Computed values

rhombohedral ordered MgIn₁.₅Ga₀.₅O₄ (R3̄m)
functional: PBE
volume of the conventional unit cell (hexagonal axes, 42 atoms): 530.9 Å³

monoclinic CsScTe₂ (C2/c)
functional: HSE06
unit cell volume: 755.5 Å³
number of atoms in the cell: 16

LaZnSbS (P4/nmm)
functional: PBE
unit cell volume: 205.4 Å³
number of formula units Z: 2

monoclinic V₄O₉ (C2/c)
functional: r2SCAN+U
volume of the unit cell (Z = 4): 793.5 Å³

tetragonal ordered Nb₂Se₀.₂₅S₀.₇₅ (I4mm)
functional: r2SCAN+D3(BJ)
unit-cell volume (24 atoms): 418.0 Å³
volume per atom: 17.42 Å³

trigonal YScAu₂Ge₂ (P3m1)
functional: rev-vdW-DF2
cell volume (Z = 1): 118.6 Å³

orthorhombic Cs₃Tl₂InBi₂ (Cmcm)
functional: PBE
cell volume (32 atoms): 1657 Å³

MoNbRu2 (I4/mmm)
functional: PET-MAD-S 1.6 (machine-learned potential)
cell volume V: 121.6 Å³
number of atoms in the cell: 8

HfTe2 (P-3m1)
functional: LDA
cell volume (3 atoms): 82.64 Å³
volume per atom: 27.55 Å³

monoclinic ordered Mg₀.₇₅Hg₀.₂₅O (Cm)
functional: HSE06
volume of the conventional unit cell: 209.9 Å³
number of atoms in the cell: 16
volume per atom: 13.12 Å³

tetragonal Ba₄LaO₅ (I4)
functional: r2SCAN
unit cell volume: 405.8 Å³
number of atoms in the cell: 20

rhombohedral TaV₃O₈ (R3̄)
functional: PBEsol
unit cell volume (hexagonal axes, Z = 3): 337.0 Å³

monoclinic LiAlSi₂O₆ (C2/c)
functional: HSEsol
unit cell volume (Z = 4): 382.8 Å³

tetragonal Au₂ThBr₄Cl₂ (P4₂/mnm)
functional: r2SCAN+rVV10
conventional cell volume (18 atoms): 552.6 Å³

orthorhombic bismuth selenide chloride (BiSeCl) (Pnma)
functional: HSE06+D3
cell volume V: 300.8 Å³
number of atoms in the cell: 12
volume per atom: 25.07 Å³

AlB2-type tantalum diboride (P6/mmm)
functional: PET-OMat-S (machine-learned potential)
cell volume V: 27.66 Å³
number of atoms in the cell: 3